When Y3In (I4/mmm) is calculated with r²SCAN, the intraband plasma frequency is 1.28 eV, the RMS Fermi velocity is 1.71 ×10⁵ m/s, the product of electrical resistivity ρ and carrier mean free path λ is 59.9 ×10⁻¹⁶ Ω m², the smallest intraband plasma frequency is 1.26 eV, the max. plasma freq. is 1.30 eV and the ρ_0λ along the best axis is 57.1 ×10⁻¹⁶ Ω m².

We ran r²SCAN on GaNi3Nb2 (Fmmm, #69) and found that its intraband plasma frequency is 4.24 eV, its RMS Fermi velocity is 3.99 ×10⁵ m/s, its product of electrical resistivity ρ and carrier mean free path λ is 12.3 ×10⁻¹⁶ Ω m², its smallest intraband plasma frequency is 3.01 eV, its max. plasma freq. is 5.91 eV and its ρ_0λ along the best axis is 7.52 ×10⁻¹⁶ Ω m².

When TaNi4Ag (F-43m) is calculated with r²SCAN, the intraband plasma frequency is 2.93 eV, the RMS Fermi velocity is 2.57 ×10⁵ m/s and the product of electrical resistivity ρ and carrier mean free path λ is 15.7 ×10⁻¹⁶ Ω m².

When AlRe3Sc2 (P63/mmc, #194) is calculated with r²SCAN, the intraband plasma frequency is 4.39 eV, the RMS Fermi velocity is 4.46 ×10⁵ m/s, the product of electrical resistivity ρ and carrier mean free path λ is 12.0 ×10⁻¹⁶ Ω m², the smallest intraband plasma frequency is 3.63 eV, the max. plasma freq. is 4.72 eV and the ρ_0λ along the best axis is 10.3 ×10⁻¹⁶ Ω m².

We ran r²SCAN on Y4C2BiSb (P-6m2) and found that its intraband plasma frequency is 4.20 eV, its RMS Fermi velocity is 7.04 ×10⁵ m/s, its product of electrical resistivity ρ and carrier mean free path λ is 23.5 ×10⁻¹⁶ Ω m², its smallest intraband plasma frequency is 0.69 eV, its max. plasma freq. is 5.12 eV and its ρ_0λ along the best axis is 16.1 ×10⁻¹⁶ Ω m².

When rock-salt yttrium arsenide is calculated with r²SCAN, the intraband plasma frequency is 1.72 eV, the RMS Fermi velocity is 6.02 ×10⁵ m/s and the product of electrical resistivity ρ and carrier mean free path λ is 103 ×10⁻¹⁶ Ω m².

We ran r²SCAN on LiNa2As2 (C2/m, #12) and found that its intraband plasma frequency is 2.94 eV, its RMS Fermi velocity is 4.71 ×10⁵ m/s, its product of electrical resistivity ρ and carrier mean free path λ is 27.3 ×10⁻¹⁶ Ω m², its smallest intraband plasma frequency is 2.04 eV, its max. plasma freq. is 3.57 eV and its ρ_0λ along the best axis is 20.0 ×10⁻¹⁶ Ω m².

When PdY6Te2 (P-62m, #189) is calculated with r²SCAN+rVV10, the intraband plasma frequency is 1.99 eV, the RMS Fermi velocity is 2.26 ×10⁵ m/s, the product of electrical resistivity ρ and carrier mean free path λ is 31.3 ×10⁻¹⁶ Ω m², the smallest intraband plasma frequency is 1.21 eV, the max. plasma freq. is 2.99 eV and the ρ_0λ along the best axis is 14.9 ×10⁻¹⁶ Ω m².